Calculated properties

## Cd$_3$Hg$_3$S$_2$Se$_4$ in P3m1
PET-OMat-S (machine-learned potential) results
shear modulus (VRH average): 14.99 GPa
VRH Young's modulus: 40.51 GPa
C11: 66.37 GPa
C12: 38.31 GPa
C13: 31.17 GPa
C33: 75.41 GPa

## SrPt2GaGe in P4/nmm
r²SCAN results
bulk modulus: 107 GPa

## Co2PdPt3 in P4/mmm
r²SCAN results
intraband plasma frequency: 6.65 eV
root-mean-square Fermi velocity: 5.56 ×10⁵ m/s
ρ·λ: 7.20 ×10⁻¹⁶ Ω m²
ω$_p$,min: 5.13 eV
Drude plasma energy (maximum over directions): 7.29 eV
product of resistivity and electron mean free path along the most favourable axis: 5.82 ×10⁻¹⁶ Ω m²

## MgO (magnesium oxide) in Fm-3m, Mg-site vacancy
PBE0 results
E(2+/+) - E$_{VBM}$: 0.40 eV
E(+/0) - E$_{VBM}$: 0.70 eV
E(0/-) - E$_{VBM}$: 1.13 eV
E(-/2-) - E$_{VBM}$: 1.43 eV